DFT results

## amorphous Ca80Al20
r²SCAN results
remark: a learned potential made the glass; this method failed its lab check
thermal conductivity (electronic + lattice) at 300 K: 6.37 W/(m K)
electronic thermal conductivity at 300 K: 5.95 W/(m K)
κL(300 K): 0.42 W/(m K)

## amorphous W30Ni25P25Ta20
r²SCAN results
remark: a learned potential made the glass; this method failed its lab check
thermal conductivity (electronic + lattice) at 300 K: 4.20 W/(m K)
electronic thermal conductivity at 300 K: 3.74 W/(m K)
κL(300 K): 0.46 W/(m K)

## amorphous Mo77Cu23
r²SCAN results
remark: a learned potential made the glass; some cells are partly ordered; this method failed its lab check
thermal conductivity (electronic + lattice) at 300 K: 7.11 W/(m K)
electronic thermal conductivity at 300 K: 6.29 W/(m K)
κL(300 K): 0.82 W/(m K)